First-principles data

Task: estimate the HSE result for a C–Cl defect pair (C_S–Cl_S) in 2H-moly disulfide (P63/mmc).
Answer: binding energy (positive if they attract) (C_S(0) + Cl_S(+1) → C_S–Cl_S(+1)) 0.10 eV, binding energy (positive if they attract) (C_S(-1) + Cl_S(+1) → C_S–Cl_S(0)) 0.66 eV and binding energy (positive if they attract) (C_S(-1) + Cl_S(0) → C_S–Cl_S(-1)) 0.83 eV